Crystal; Space group; Method; Stiffness coefficient c11 [GPa]; Stiffness coefficient c12 [GPa]; Stiffness coefficient c13 [GPa]; Stiffness coefficient c33 [GPa]; Stiffness coefficient c44 [GPa]; Stiffness coefficient c66 [GPa]
TiPd2Bi; P4/mmm, tetragonal; r²SCAN; 171; 117; 112; 111; 40.9; 40.6